Computed values

We ran r²SCAN on LaIrAs [I4_1md] and found that its superconducting gap is 0.61 meV, its gap spread is 36 %, its London penetration depth is 86 nm, its coherence length is 77 nm, its Sommerfeld coefficient with phonon enhancement is 6.2 mJ/(K² mol of formula units) and its states of both spins at Fermi level is 0.49 per eV per atom.
We ran r2SCAN+rVV10 on C13H14ClN5 [P-1] and found that its elastic constant (C24) is -0.3 GPa, its elastic constant (C25) is 0.4 GPa, its elastic constant (C26) is -0.8 GPa, its elastic constant (C34) is -9.6 GPa, its elastic constant (C35) is 1.7 GPa and its elastic constant (C36) is -3.4 GPa.